DFT results

We ran r2SCAN+rVV10 with HSE06 band edges on a vacant sulfur site (Va_{S}) in RbPaS3 (Pm-3m) (under the most favorable growth conditions for the defect) (remark: further charges may be stable) and found that its formation energy with Fermi level at valence band top (charge +2) is -0.75 eV and its formation energy with Fermi level at valence band top (charge +1) is 0.37 eV.
When La on Ca's site in Ca2BiVO6 (Cmc21) (in the growth that favours it most) is calculated with r2SCAN with HSE06 band edges, the formation energy with Fermi level at valence band top (charge +1) is -1.89 eV and the formation energy with Fermi level at valence band top (charge 0) is 1.22 eV.
We ran r2SCAN with HSE06 band edges on silicon-site titanium (Ti_{Si}) in silicon carbide (SiC) (P3m1) (Wyckoff position 1b at (1/3, 2/3, 0.6), growth conditions that minimize the defect formation energy) and found that its formation energy with Fermi level at valence band top (charge 0) is 2.35 eV.
When Sr on Ag's site in Ag2InAlO4 (P-3m1) (in equilibrium with the phases into which the crystal would decompose) is calculated with r2SCAN with HSE06 band edges, the formation energy with Fermi level at valence band top (charge +1) is 1.18 eV and the formation energy with Fermi level at valence band top (charge 0) is 3.17 eV.